First-principles data

1. NaSrPaO4 in Imma, #74: r2SCAN unit cell volume 516.9 Å³, number of formula units Z 4, volume per atom 18.46 Å³
2. Ga3Al2As3Sb2 in R3m, #160: PBEsol unit cell volume (hexagonal axes, 30 atoms) 756.3 Å³
3. K2TaNbO6 in R3m, #160: r2SCAN unit cell volume (hexagonal axes) 386.0 Å³, number of formula units Z 3
4. Sc3Ni4 in R-3, #148: r2SCAN unit cell volume (hexagonal axes, Z = 6) 625.0 Å³, volume per atom 14.88 Å³